- B4 Mo1 Ti1 (Immm, no. 71): DFT-r2SCAN electrons per atom (filled shells, Ti 3d) 2.9, band centre from the Fermi level (filled shells, Ti 3d) -3.77 eV, electrons per atom (filled shells, Mo 4d) 5.1, band centre from the Fermi level (filled shells, Mo 4d) -4.24 eV, electrons per atom (filled shells, B 2p) 2.5, band centre from the Fermi level (filled shells, B 2p) -6.16 eV
- C17H12N6O3S2 (C2/c, no. 15): r2SCAN+rVV10 electrons per atom (filled shells, N 2p) 3.4, band centre from the valence band top (filled shells, N 2p) -3.70 eV, electrons per atom (filled shells, S 3p) 3.8, band centre from the valence band top (filled shells, S 3p) -3.23 eV
- Pt2 S1 Te3 Y6 (C2/m, no. 12): r2SCAN+rVV10 electrons per atom (filled shells, Te 5p) 4.6, band centre from the Fermi level (filled shells, Te 5p) -3.71 eV, electrons per atom (filled shells, S 3p) 4.8, band centre from the Fermi level (filled shells, S 3p) -4.86 eV
- Bi1 Sn1 Te2 (Cmcm, no. 63): r2SCAN+rVV10 electrons per atom (filled shells, Sn 5p) 2.0, electrons per atom (filled shells, Te 5s) 1.8, band centre from the Fermi level (filled shells, Te 5s) -11.51 eV, electrons per atom (filled shells, Te 5p) 4.3, band centre from the Fermi level (filled shells, Te 5p) -3.09 eV